PET-MAD-S 1.6 (machine-learned potential) gives InAl2N3 (Cc) a unit cell volume (24 atoms) of 285.7 Å³.

SevenNet-0 (machine-learned potential) predicts that orthorhombic Ge2NiPt (Pmc2_1, no. 26) has a unit-cell volume (Z = 2) of 121.8 Å³.

r2SCAN gives MnCoC2 (Pm) a unit cell volume (4 atoms) of 33.97 Å³.

LDA predicts that tetragonal B8C4LaNd (I4/mmm, no. 139) (remark: not the ground state) has a unit cell volume (Z = 2) of 251.7 Å³.

PET-MAD-S 1.6 (machine-learned potential) gives Sn5STe4 (I4/mmm) a volume of the conventional unit cell (20 atoms) of 622.1 Å³.

PET-OMat-S (machine-learned potential) gives Sr2MgPb3 (Cm) a volume of the unit cell of 400.8 Å³ and a number of atoms in the cell of 12.

HSE06+D3 gives Cd2Zn2TeSe3 (C2) a unit cell volume of 417.3 Å³ and a number of formula units Z of 2.

r2SCAN gives ScPd4Au3 (I4/mmm) a unit cell volume (16 atoms) of 260.3 Å³.